First-principles data

a learned potential, at 300 K with vibrations, on a structure that the potential relaxed and DFT didn't run on Ca9I8O16Si4Sn3 (space group No. 1) finished: V(300 K) from an ML potential including phonons = 21.55 Å3/atom